## ordered ZnSe0.2S0.8 in I-4m2, #119, vacancy on the sulfur sublattice (V_S), Wyckoff 4f, x = 0, y = 0.5, z = 0.65
r²SCAN with HSE06 band edges results
N_unpaired (q = +2): 0.00
N_unpaired (q = 0): 0.00
N_unpaired (q = -1): 1
N_unpaired (q = -2): 0.00

## MgYPd (10-10) in P-62m, #189, 19.2-Å-thick slab
DFT (r2SCAN) results
surface energy: 1.22 J/m²

## Ag4SF in P-1, #2
DFT (r2SCAN) results
stiffness coefficient c24: -12.2 GPa
stiffness coefficient c25: -10.1 GPa
stiffness coefficient c26: -1.9 GPa
stiffness coefficient c34: 4.3 GPa
stiffness coefficient c35: -14.3 GPa
stiffness coefficient c36: -5.4 GPa

## BaTi5O11 in P2_1/c, #14, substitutional potassium impurity at the barium site (K_Ba)
DD-RSH-CAM results
(2+/3+) triple donor level above the valence band: 1.78 eV
(2+/3+) triple donor level below the conduction band: 3.75 eV

## SrLaAlTiO6 (101) in Pmmm, #47
DFT (r2SCAN) results
surface energy: 1.59 J/m²

## RuSiP3O11 in R-3c, #167
DFT (r2SCAN) results
Ru RMS displacement per axis at 0 K: 0.032 angstrom
Si RMS displacement per axis at 0 K: 0.042 angstrom
P RMS displacement per axis at 0 K: 0.040 angstrom
O RMS displacement per axis at 0 K: 0.058 angstrom

## CsYSnI6 in P312
r²SCAN+rVV10 shifted to the HSE06 gap results
zero-frequency electronic refractive index: 2.06
high-frequency dielectric constant: 4.24
real refractive index (589 nm): 2.19
Δn(λ → ∞): 0.060
birefringence Δn at 589 nm: 0.098
V-number: 10

## Sc3Sn in P6_3/mmc, #194
DFT (r2SCAN) results
ε2^inter(0.5 eV): 42
ε2^inter(0.75 eV): 32
ε2^inter(1 eV): 21
ε2^inter(1.25 eV): 16
ε2^inter(1.5 eV): 17
ε2^inter(2 eV): 20

## ZnAlPSe in R3m, #160
DFT (r2SCAN) results
remark: signs depend on the cell's orientation
electronic contribution to the Pockels coefficient r33: -1.76 pm/V
electronic contribution to the Pockels coefficient r22: 1.31 pm/V
electronic contribution to the Pockels coefficient r51: 1.00 pm/V
electronic contribution to the Pockels coefficient r13: 1.03 pm/V

## Ca2Pd3O5 in Cmmm, #65
DFT (r2SCAN) results
G: 59 GPa
elastic modulus (E): 158 GPa

## YNiPtB2C in Cmme, #67, 1:1 superlattice
DFT-LDA results
remark: doubtful: it includes the strain energy of another functional's geometry
E_form: -0.61 eV/atom

## molybdenite (MoS2) in P6_3/mmc, #194, copper interstitial (Cu_i)
hybrid DFT (HSE06) results
no-phonon line energy for hole trapping by the defect in charge state 0: 1.29 eV
reorganisation energy λ for hole capture by a centre of charge 0: 0.04 eV
emission peak energy for radiative hole capture in charge state 0: 1.25 eV
spectral width of the emission at room temperature (h⁺ capture, initial q = 0): 0.11 eV